Q: What does r2SCAN give for the (310) surface of FeO2 (P42/mnm)?
A: The surface energy per unit area is 0.6 J m-2.

Task: estimate the r2SCAN result for orthorhombic SrCaPt2Cd (Pnma).
Answer: V/N 24 A^3/atom

Task: estimate the r2SCAN with the gap of G₀W₀@r2SCAN, with independent particles result for tetragonal ScTaIr2Sb2 (I-42d) (gap: G0W0, wavelength: 365, period: 100, width: 30, height: 150).
Answer: n_film(365 nm) 4.19 and optical constant k of the film at 365 nm 2.96

Task: estimate the r2SCAN+rVV10 result for a neutral Zn vacancy (site 2 of 3) in Sr4Zn3Si (Pmm2) (32-atom cell, from the pure elements) (remark: doubtful: it includes the strain energy of another functional's geometry).
Answer: formation energy 1.0 eV

Task: estimate the r2SCAN result for orthorhombic Y2CuZn2 (Immm).
Answer: CIE L* 83, CIELAB a* -3, b* coordinate in CIELAB colour space 12 and C* 12

Task: estimate the DD-RSH-CAM result for Li replacing Sr in cubic strontium nitrate (Pa-3) (remark: further charges may be stable).
Answer: acceptor level (-/0) above E_v 3.13 eV and acceptor level (-/0) below E_c 6.13 eV

Q: What does a dielectric-dependent hybrid + spin-orbit coupling give for the junction between Sr0.5Pb0.5Zr0.75Hf0.25O3 and YInO3, strained to YInO3 (001)?
A: The valence band offset of Sr0.5Pb0.5Zr0.75Hf0.25O3 with respect to YInO3 is 0.474 eV, the theoretical bandgap of Sr0.5Pb0.5Zr0.75Hf0.25O3 is 3.98 eV and the theoretical bandgap of YInO3 is 4.80 eV.

Task: estimate the DD-RSH-CAM result for an interstitial Mg atom in t-zirconium dioxide (remark: further charges may be stable).
Answer: emission bandwidth at 300 K for hole capture by a center of charge +1 0.69 eV